Computed values

At the DFT (r2SCAN) level, the (001) surface plane of NaAlF4 in Cmcm, No. 63 (terminated by a half-occupied layer of F, with NaAlF beneath, from the bulk band edges) shows a CBM depth below vacuum of 2.5 eV. According to DFT (r2SCAN), Ti–Al–P amorphous alloy (65 at.% Ti, 17 at.% Al and 18 at.% P) (remark: a learned potential made the glass) has a specific mass of 4.29 g/cm3.